Calculated properties

Sr3ZnPdO6 (R-3c) / DFT (r2SCAN) / distance between the nearest palladium and oxygen atoms: 2.01 angstrom / distance between the nearest zinc and oxygen atoms: 2.19 angstrom / distance between the nearest strontium and oxygen atoms: 2.48 angstrom
GdTi6Sn4 (R-3m) / DFT (r2SCAN) / shortest Ti–Ti bond length: 2.80 angstrom / distance between the nearest titanium and tin atoms: 2.87 angstrom / distance between the nearest gadolinium and tin atoms: 2.96 angstrom
Y2TiPt4Si3 (P-4m2) / DFT (r2SCAN) / distance between the nearest platinum and silicon atoms: 2.36 angstrom / distance between the nearest titanium and platinum atoms: 2.52 angstrom / distance between the nearest yttrium and silicon atoms: 3.10 angstrom
CaEu2YbAs2O (Immm) / DFT (r2SCAN) / distance between the nearest calcium and oxygen atoms: 2.28 angstrom / distance between the nearest ytterbium and oxygen atoms: 2.29 angstrom / distance between the nearest europium and oxygen atoms: 2.73 angstrom / distance between the nearest ytterbium and arsenic atoms: 3.09 angstrom
MgFe2 (P63/mmc) / DFT (r2SCAN) / shortest Fe–Fe bond length: 2.47 angstrom / distance between the nearest magnesium and iron atoms: 2.89 angstrom
MgNi4B4 (P42/n) / DFT (r2SCAN) / shortest B–B bond length: 1.71 angstrom / distance between the nearest nickel and boron atoms: 1.99 angstrom / distance between the nearest magnesium and boron atoms: 2.55 angstrom
FeNiCu2 (R3m) / DFT (r2SCAN) / distance between the nearest iron and nickel atoms: 2.48 angstrom / shortest Cu–Cu bond length: 2.51 angstrom
Rb3(SO4)F (I4/mcm) / DFT (r2SCAN) / distance between the nearest sulfur and oxygen atoms: 1.49 angstrom / distance between the nearest rubidium and fluorine atoms: 2.76 angstrom
Hf2Ni3AgAl2 (P3m1) / DFT (r2SCAN) / distance between the nearest nickel and aluminum atoms: 2.42 angstrom / distance between the nearest hafnium and nickel atoms: 2.56 angstrom / distance between the nearest silver and aluminum atoms: 2.61 angstrom
CuAu8Ge2 (C2/m) / DFT (r2SCAN) / distance between the nearest copper and gold atoms: 2.63 angstrom / distance between the nearest gold and germanium atoms: 2.71 angstrom
C16H20FeN14S2 (P-1) / r²SCAN+rVV10 / distance between the nearest carbon and hydrogen atoms: 1.08 angstrom / distance between the nearest carbon and nitrogen atoms: 1.18 angstrom / distance between the nearest carbon and sulfur atoms: 1.62 angstrom / distance between the nearest iron and nitrogen atoms: 1.91 angstrom
LuBiTe3 (R3m) / r²SCAN+rVV10 / distance between the nearest lutetium and tellurium atoms: 2.95 angstrom / distance between the nearest bismuth and tellurium atoms: 3.02 angstrom
Ti6PdAs2 (P-62m) / DFT (r2SCAN) / distance between the nearest titanium and palladium atoms: 2.51 angstrom / distance between the nearest titanium and arsenic atoms: 2.63 angstrom
AgF2 (Cmce) / DFT (r2SCAN) / distance between the nearest silver and fluorine atoms: 2.09 angstrom
Ag3TeSe2 (P21/m) / r²SCAN+rVV10 / distance between the nearest silver and selenium atoms: 2.56 angstrom / distance between the nearest tellurium and selenium atoms: 2.69 angstrom / distance between the nearest silver and tellurium atoms: 2.74 angstrom
Na3OI (Pm-3m) / DFT (r2SCAN) / distance between the nearest sodium and oxygen atoms: 2.33 angstrom / distance between the nearest sodium and iodine atoms: 3.30 angstrom
FrLi2As (Pmmn) / r²SCAN+rVV10 / distance between the nearest lithium and arsenic atoms: 2.61 angstrom / distance between the nearest francium and lithium atoms: 3.56 angstrom
Y4GeSb2Te (P2/m) / r²SCAN+rVV10 / distance between the nearest yttrium and germanium atoms: 2.94 angstrom / distance between the nearest yttrium and antimony atoms: 3.02 angstrom / distance between the nearest yttrium and tellurium atoms: 3.08 angstrom
UPu4O10 (I4/m) / r²SCAN+U / distance between the nearest plutonium and oxygen atoms: 2.34 angstrom / distance between the nearest uranium and oxygen atoms: 2.34 angstrom
Sc4AsSeS2 (P2/m) / DFT (r2SCAN) / distance between the nearest scandium and sulfur atoms: 2.58 angstrom / distance between the nearest scandium and arsenic atoms: 2.68 angstrom / distance between the nearest scandium and selenium atoms: 2.75 angstrom
Y3Ru2Sn3 (C2/m) / DFT (r2SCAN) / distance between the nearest ruthenium and tin atoms: 2.61 angstrom / distance between the nearest yttrium and ruthenium atoms: 2.65 angstrom / distance between the nearest yttrium and tin atoms: 3.17 angstrom / shortest Sn–Sn bond length: 3.32 angstrom
TiVZn (P21/m) / DFT (r2SCAN) / shortest V–V bond length: 2.53 angstrom / shortest Zn–Zn bond length: 2.55 angstrom / distance between the nearest titanium and vanadium atoms: 2.65 angstrom
YFeGe3 (Cmcm) / DFT (r2SCAN) / distance between the nearest iron and germanium atoms: 2.45 angstrom / distance between the nearest yttrium and germanium atoms: 2.95 angstrom
GdScAu2Ge2 (P3m1) / DFT (r2SCAN) / distance between the nearest gold and germanium atoms: 2.57 angstrom / distance between the nearest scandium and gold atoms: 2.86 angstrom / distance between the nearest gadolinium and germanium atoms: 2.97 angstrom